Calculated properties

## NbPd9Cu2 [P4/mmm]
r2SCAN meta-GGA results
real part ε1 of the complex permittivity for 633 nm light: -9.0
ε2 at 633 nm: 27